Calculated properties

Formula; Symmetry; Functional; Remark; Result
Mo4S7Se; Pm; PBE+D3(BJ); -; "cell volume 210.9 Å³; number of formula units Z 1"
calcium metagermanate wollastonite; No. 2; r²SCAN+rVV10; -; unit cell volume (Z = 6) 429.0 Å³
TcClF₃; No. 116; DFT-r2SCAN; -; "cell volume 776.0 Å³; number of formula units Z 8"
ZrIrCu; No. 63; DFT-r2SCAN; -; volume of the unit cell (12 atoms) 196.2 Å³
CsPt₂; No. 227; DFT-PBE; -; unit cell volume (24 atoms) 538.3 Å³
CaLa₂Pt₂; No. 65; r²SCAN+rVV10; -; "unit cell volume 284.0 Å³; number of atoms in the cell 10; volume per atom 28.40 Å³"
MgPb₂As₂; No. 164; r²SCAN+rVV10; -; volume of the conventional unit cell (5 atoms) 132.0 Å³
Ta₂VSiC₄; No. 156; TM; -; "unit cell volume 98.35 Å³; number of atoms in the cell 8"
cadmium metaarsenate; No. 162; DFT-PBEsol; -; "cell volume 100.8 Å³; number of atoms in the cell 9"
Sn₂NbSe₃Te₃; No. 156; rev-vdW-DF2; -; cell volume V (9 atoms) 245.2 Å³
Fe₅Ni; No. 164; DFT-r2SCAN; -; volume of the conventional unit cell (Z = 1) 69.60 Å³
LaYCu₂O₂Te₂; No. 99; MACE-MPA-0 (machine-learned potential); -; conventional cell volume (8 atoms) 158.0 Å³
ordered Sn₀.₇₅Ge₀.₂₅O₂; No. 148; PET-OMat-S (machine-learned potential); -; conventional cell volume (hexagonal axes, 36 atoms) 392.1 Å³
Fe8CuNi3; P-3m1; EAM (force field); -; "unit cell volume 138.3 Å³; number of atoms in the cell 12"
RbKCaAuBi; No. 129; DFT-r2SCAN; -; "volume of the conventional unit cell 425.6 Å³; number of formula units Z 2"
chromium monoboride; No. 63; DFT (LDA); -; cell volume (Z = 4) 63.56 Å³
HfMoN2; P-6m2; PET-OMAD-S (machine-learned potential); -; "cell volume 42.64 Å³; number of formula units Z 1; volume per atom 10.66 Å³"
iron diboride; No. 194; DFT-r2SCAN; -; cell volume (6 atoms) 45.54 Å³
Cu₂Zn₃; No. 166; vdW-DF-C09; -; "unit cell volume (hexagonal axes, 15 atoms) 186.5 Å³; volume per atom 12.43 Å³"
BaSrAgBi; F-43m; PET-OMAD-S (machine-learned potential); -; "unit cell volume 535.5 Å³; number of formula units Z 4; volume per atom 33.47 Å³"
cupric tungstate; No. 14; DFT-r2SCAN; -; "cell volume V 131.5 Å³; number of atoms in the cell 12"
ThAu; No. 63; DFT-r2SCAN; -; "conventional cell volume 208.7 Å³; number of atoms in the cell 8"
ZnTiO₂Cl₂; No. 25; PBE+D3(BJ); -; cell volume V (6 atoms) 100.1 Å³
ScSb₂S₄Br; No. 12; DFT-PBEsol; doubtful: it relaxed to a cell whose proportions differ from the given one's by over 8%; "cell volume V 367.8 Å³; number of atoms in the cell 16; volume per atom 22.99 Å³"